First-principles data

## trigonal SrCa₂As₂ (P3̄m1)
PET-OMat-S (machine-learned potential) results
unit cell volume: 155.4 Å³
number of formula units Z: 1

## tetragonal PdNiGeSi (P4mm)
PBE results
unit cell volume: 56.00 Å³
number of atoms in the cell: 4
volume per atom: 14.00 Å³

## Ni2Sn3 (P63/mmc)
PET-OMAD-S (machine-learned potential) results
volume of the conventional unit cell: 183.5 Å³
number of formula units Z: 2

## orthorhombic V₃Fe₂Ir (Pmma)
PBE results
volume of the unit cell (Z = 2): 150.1 Å³

## tetragonal Sc₃TiNi₄ (P4/mmm)
r2SCAN results
volume of the unit cell (Z = 1): 120.4 Å³

## cubic KCaBi (F4̄3m)
HSEsol results
cell volume V: 478.9 Å³
number of formula units Z: 4

## tetragonal OsO₂Cl₂ (I4/mmm)
rVV10 results
cell volume: 192.2 Å³
number of atoms in the cell: 10

## hexagonal LiI
PET-OMAD-S (machine-learned potential) results
unit-cell volume: 127.1 Å³
number of formula units Z: 2

## monoclinic KGeH₃ (P2₁/m)
LDA results
volume of the unit cell (Z = 2): 144.2 Å³

## monoclinic InHOSe (P2₁/m)
MS2 results
conventional cell volume (8 atoms): 136.1 Å³
volume per atom: 17.01 Å³

## hexagonal diamond Sn (P6₃/mmc)
PBE results
cell volume V (4 atoms): 148.6 Å³
volume per atom: 37.16 Å³

## rhombohedral RbClF₆ (R3̄m)
BEEF-vdW results
unit cell volume (hexagonal axes, Z = 3): 416.5 Å³
volume per atom: 17.35 Å³

## monoclinic BaLaTiMoO₆ (C2/m)
r2SCAN results
conventional cell volume: 516.4 Å³
number of formula units Z: 4

## hexagonal Y₂Mg₃P₄ (P6̄m2)
r2SCAN+rVV10 results
conventional cell volume: 188.6 Å³
number of atoms in the cell: 9
volume per atom: 20.96 Å³

## beta-Ga₂O₃
PET-OMat-S (machine-learned potential) results
unit cell volume: 220.0 Å³
number of formula units Z: 4

## triclinic Ti₂₈Au₁₂Si₂C₂₁ (P1̄)
r2SCAN results
cell volume: 803.2 Å³
number of formula units Z: 1
volume per atom: 12.75 Å³